Task: estimate the BEEF-vdW result for tungsten substituting for tantalum in TaZn₃ (P4/mmm) (sublattice concentration 1/8) (remark: doubtful: it includes the strain energy of another functional's geometry).
Answer: substitutional energy 0.90 eV

Q: What does vdW-DF2 give for antimony substituting for germanium in Cu₉Al₂Ge (P4/mmm) (sublattice concentration 1/4)?
A: The substitutional energy is 0.38 eV.

Q: What does PET-MAD-S 1.6 (machine-learned potential) give for Hf substituting for Ti (site 1 of 2) in Ti (C2/m) (1 in 36)?
A: The substitutional energy is 0.19 eV.

Task: estimate the PET-MAD-S 1.6 (machine-learned potential) result for gold substituting for mercury in Cd₃HgSe₄ (Pmn2₁) (sublattice concentration 1/4).
Answer: substitutional energy 1.27 eV

Q: What does PBEsol give for platinum substituting for germanium in L12 Ni₃Ge (Pm3̄m) (sublattice concentration 1/8)?
A: The substitutional energy is 1.80 eV.

Task: estimate the LDA result for gallium substituting for molybdenum in 2H-MoS₂ (P6₃/mmc) (sublattice concentration 1/8) (remark: doubtful: it includes the strain energy of another functional's geometry).
Answer: substitutional energy 5.04 eV

Task: estimate the BEEF-vdW result for Se substituting for C in Ag2CO3 (P21/m) (1 in 6) (remark: doubtful: it includes the strain energy of another functional's geometry).
Answer: substitutional energy 1.97 eV

Task: estimate the r2SCAN result for Cd substituting for Ag in MoPd9Ag2 (P4/mmm) (1 in 4).
Answer: substitutional energy -1.04 eV